First-principles data

At the DFT-r2SCAN level, Cd3TeO6 in #14 shows a ΔE_f of -1.3 eV atom⁻¹.

At the DFT-r2SCAN level, a random alloy of B0.031Ga0.969N in #216 shows a ΔE_f of -0.6 eV atom⁻¹.

At the r2SCAN+U level, BaV6O11 in Cmcm shows a magnetic moment of 0.6 μB/atom.

According to DFT-r2SCAN, a (010)-oriented surface of GaAlAsSb in #26 (14.4 Å thick film) has a surface electron affinity χ of 4.3 eV.

According to DFT-r2SCAN, ordered CsGe0.5Si0.5 in #15 has a theoretical density of 3.77 g/cm3, an E_compound − E_competing phases of 16 meV atom⁻¹ and an E_coh of 2.71 eV atom⁻¹.

At the r2SCAN+SOC level, Zr3Ti3GeSi2 in #157 shows a density of states N(E) averaged over approximately E_F ± 0.4 eV of 0.679 states/eV per atom.

According to r2SCAN+rVV10, BaYAuSe3 in P21/m has a ΔE_f of -1.7 eV atom⁻¹.

According to derived from HSE06, and from the study of self-trapping (r2SCAN+rVV10, with the carrier's self-interaction removed), with any spin-orbit correction, Na7CuSi8O8N8 in #1 has a calculated bandgap with any SOC correction, minus the depth of the hole polaron level of 1.87 eV.

At the r2SCAN and r2SCAN+rVV10 level, Bi3InSe6 in #160 shows a largest electro-optic tensor element r_ij of 2.26 pm/V, a max. electro-optic FOM (n³r) of 118 pm/V and a maximum electro-optic figure of merit n³r/ε (ε along the field) of 5.41 pm/V.

At the DFT-r2SCAN level, Ba4HgIn in #123 shows a volume-normalised absorption cross-section of a small spherical particle in water over 400–700 nm of 39 μm²/μm³ and a volume-normalised absorption cross-section of a small spherical particle in water over 700–1350 nm of 8.4 μm²/μm³.

According to HSE06 + SOC, electrons in La6WO12 in #148 (remark: The electrons are so heavy that they may hop rather than move in bands, which the calculation assumes) has an absolute Seebeck coefficient S(T = 300 K) at doping level N = 1e+18 cm⁻³ of -754 μV K⁻¹, an absolute Seebeck coefficient S(T = 300 K) at doping level N = 1e+19 cm⁻³ of -555 μV K⁻¹, an absolute Seebeck coefficient S(T = 300 K) at doping level N = 1e+20 cm⁻³ of -356 μV K⁻¹ and an absolute Seebeck coefficient S(T = 300 K) at doping level N = 1e+21 cm⁻³ of -148 μV K⁻¹.

According to r2SCAN+U, RbU(SO4)2 in #194 has a site-projected magnetic moment of U of 2.61 Bohr magnetons.

According to DFT-r2SCAN, amorphous Hf69Sr20Zr11 oxynitride with 17% N (remark: a learned potential made the glass) has an ε_s of 19.484.

At the DFT-r2SCAN level, LiBaN in #131 (lattice fixed to that of LiSrN) shows an average distance from each atom to its closest neighbor of 2.187 angstrom and a mean Ba-site bond distance (CN = 4) of 2.637 angstrom.

At the DFT-r2SCAN level, Ti5Co3 in #123 shows a magnetic moment of 0.2 μB/atom.

According to DFT (LDA), TiGe in #62 has a rigidity modulus of 86 GPa and a Young's modulus of elasticity of 216 GPa.

At the r2SCAN+rVV10 with HSE06 band edges level, a terbium vacancy in Cs3Tb2DyS6 in #12 (remark: further charges may be stable) shows a free-to-bound emission linewidth at room temperature (electron capture in charge state -2) of 0.40 eV.

At the r2SCAN+rVV10 level, C10H13BiCl2O2 in #2 shows a C11 of 18.4 GPa, a C12 of 11.6 GPa, a C13 of 9.0 GPa, a C22 of 15.5 GPa, a C23 of 9.3 GPa and a C33 of 25.6 GPa.

According to r2SCAN+D3(BJ), C6H11NSe5 in P1 (remark: doubtful) has an electron effective mass m* of 2.43 m₀.

According to r2SCAN+rVV10, In3SeBr7 in #156 has a ΔE_f of -0.9 eV atom⁻¹.

According to MACE-MPA-0 (machine-learned potential), Ge2Sn2SSe3 in #25 has a lowest optical phonon frequency at Γ (imaginary shown as negative) of -67.18 1/cm.

According to r2SCAN+rVV10 with HSE06 band edges, the tellurium self-interstitial in ordered CdTe0.25Se0.75 in #25 (remark: further charges may be stable) has a transition level ε(2+/0) measured from the VBM of 0.50 eV and a transition level ε(2+/0) measured down from the CBM of 0.78 eV.

According to r2SCAN+rVV10 and r2SCAN, BaGa2GeSe6 in #1 (remark: signs depend on the cell's orientation) has a piezoelectric tensor component e21 of -0.01 C/m2, a piezoelectric tensor component e22 of -0.31 C/m2, a piezoelectric tensor component e23 of -0.14 C/m2, a piezoelectric tensor component e24 of -0.09 C/m2, a piezoelectric tensor component e25 of -0.19 C/m2 and a piezoelectric tensor component e26 of -0.11 C/m2.

According to DFT-r2SCAN, Zr4InPN2 in #187 has a 4d-projected electron count per Zr site in the occupied bands of 2.8, a DOS-weighted average of E − E_F over occupied Zr 4d states of -3.16 eV, a 5s-projected electron count per In site in the occupied bands of 1.2, a DOS-weighted average of E − E_F over occupied In 5s states of -5.73 eV, a 5p-projected electron count per In site in the occupied bands of 2.2 and a DOS-weighted average of E − E_F over occupied In 5p states of -2.71 eV.

According to DFT-r2SCAN, K4Cu3O6 in #12 has a calculated E_g of 0.0 eV.

At the DFT-PBEsol level, BaPdGe3 in #107 (under uniaxial strain of -3% in the [110] direction) shows a lowest optical phonon frequency at Γ (imaginary shown as negative) of 98.15 1/cm.

According to DFT-r2SCAN, TaMnAl2 in #99 has a volume-normalised absorption cross-section of a small spherical particle in water over 400–700 nm of 6.1 μm²/μm³ and a volume-normalised absorption cross-section of a small spherical particle in water over 700–1350 nm of 2.1 μm²/μm³.

At the r2SCAN+U level, Ni2CoFe3(PO4)6 in #146 shows an electronic DOS at the Fermi energy of 0.40 per eV per atom.

According to PBEsol+DMFT, L12 CrNi3 has a maximum PM-phase persistent d-shell moment of 2.734 Bohr magnetons and an instantaneous d-shell moment (maximum over sites) of 3.222 Bohr magnetons.

At the DFT-r2SCAN level, a Cu contact to ZnO(0001) shows a γ_int of 1.34 J/m^2.

At the DFT-r2SCAN level, CaRhIn2 in #63 shows a C11 of 95.6 GPa, a C12 of 51.5 GPa, a C13 of 82.0 GPa, a C22 of 90.2 GPa, a C23 of 47.0 GPa and a C33 of 101 GPa.

According to DFT-r2SCAN, CaAuZnAl2 in #107 has a L* (CIELAB colour) of 82, an a* (CIELAB colour) of 1, a CIE 1976 b* coordinate of 2 and a C* of 2.